[r2SCAN with HSE06 band edges] Ti3AlC2/AlN (0001) Schottky junction (remark: this method failed its lab check): E_c − E_F at the interface = 3.17 eV, E_F − E_v at the interface = 2.43 eV
[r2SCAN with HSE06 band edges] Rh2Ge on GaAs(001) (remark: this method failed a lab check: a barrier's change between two contacts on one III–V crystal; this method failed a lab check: a barrier's change between two nitrides or other such compounds on Si or Ge): E_c − E_F at the interface = 0.687 eV, E_F − E_v at the interface = 0.539 eV
[r2SCAN+rVV10 with HSE06 band edges] Cmc21 WP2(111) on P-4m2 AlInP2(100) [zincblende (110)] (remark: this method failed a lab check: a barrier's change between two metals on one substrate): E_c − E_F at the interface = 1.18 eV, E_F − E_v at the interface = 1.01 eV
[r2SCAN+rVV10 with HSE06 band edges] Ni (111)/fluorite-structured CaF2 (110): E_c − E_F at the interface = 4.32 eV